Calculations on a-InGeTe (atomic ratio In:Ge:Te = 15:27:58) with r2SCAN+rVV10 (remark: a learned potential made the glass; this method failed its lab check; its conductivities tend to be low) yield a Allen-Feldman thermal conductivity (100 K) of 0.136 W/(m K), a Allen-Feldman thermal conductivity (150 K) of 0.142 W/(m K), a Allen-Feldman thermal conductivity (200 K) of 0.144 W/(m K), a Allen-Feldman thermal conductivity (250 K) of 0.145 W/(m K), a Allen-Feldman thermal conductivity (400 K) of 0.147 W/(m K) and a Allen-Feldman thermal conductivity (500 K) of 0.147 W/(m K).

Calculations on MgMnRu4Ga2 [P4/mmm] (at 2.5 GPa) with r2SCAN+rVV10 yield a net moment of 0.2 μB/atom.